Calculated properties

Compound; Space group; Case; Theory; Result
Au₃La₄Ge; Pmm2, #25; -; DFT-r2SCAN; "shear modulus 18.6 GPa; Young's modulus 51.2 GPa; Poisson ratio 0.37; density 9.09 g/cm³; hydrostatic bulk modulus 67.4 GPa; universal anisotropy index 1.5"
AlGaP₂; P-4m2, #115; CB electrons; HSE06 + spin-orbit coupling; highest power factor over relaxation time (with a coefficient of at least 100 microvolt per K, 600 K) 36 ×10¹⁰ W/(m K² s)
BiFeF6; R-3; -; DFT-HSE06; "electronic permittivity 2.69; refractive index 1.64; birefringence 0.038; reflectance below the gap 0.059; electronic polarisability 10.5 Å³ per formula unit"
cubic perovskite ZrBaO₃; -; -2% isotropic strain within the (110) plane; DFT (LDA); hole mass (harmonic mean over directions) 1.240 m_e